Y3Ir2PtIn3 (P-62m, No. 189) | r²SCAN | cell volume V (9 atoms): 192.2 Å³
LuRe2OsSi2 (Amm2, No. 38) | GGA-PBEsol | conventional cell volume (24 atoms): 383.3 Å³ | volume per atom: 15.97 Å³
Sr3GeO5 (P4/ncc, No. 130) | r²SCAN | cell volume V (Z = 4): 556.2 Å³
Ag2ZnSiSSe3 (Cm, No. 8) | r²SCAN | unit cell volume: 371.5 Å³ | number of atoms in the cell: 16
MnLi5 (Cmmm, No. 65) | HSEsol (remark: not the ground state; doubtful: it relaxed to a cell whose proportions differ from the given one's by over 8%) | volume of the conventional unit cell (Z = 2): 231.1 Å³
AgCuIn2S2Te2 (C2, No. 5) | r2SCAN+D4 | unit-cell volume: 429.3 Å³ | number of atoms in the cell: 16 | volume per atom: 26.83 Å³
ZrSnSe4 (P2/m, No. 10) | LDA | cell volume V (Z = 1): 145.5 Å³
W2Mg3 (Fmmm, No. 69) | PET-OMAD-S (machine-learned potential) | conventional cell volume: 345.5 Å³ | number of formula units Z: 4 | volume per atom: 17.28 Å³